Computed values

Crystal & Symmetry & Case & Theory & Result \\
\hline
monoclinic Pb$_{4}$HgBr$_{8}$ & C2/m & - & r2SCAN+SOC & r2SCAN gap with the coupling 1.68 eV \\
monoclinic AgCrZrS$_{4}$ & P2/m & - & DFT-r2SCAN & field gradient Vzz (Cr) 1.21 ×10²¹ V/m²; field gradient's asymmetry (Cr) 0.26; quadrupole coupling size (Cr) 4.37 MHz; highest NQR line (Cr) 2.21 MHz; field gradient Vzz (Zr) -1.54 ×10²¹ V/m²; field gradient's asymmetry (Zr) 0.82 \\
Ba2La2O5 & Pnma & - & DFT-r2SCAN & energy above hull 70 meV/atom; cohesive energy 6.12 eV/atom; density 5.63 g/cm³ \\
tetragonal V$_{2}$MnRu (100) surface & P4/mmm & top layer half a plane of V, then MnRu & DFT-r2SCAN & outer atoms move out from slab middle (V) -0.08 Å \\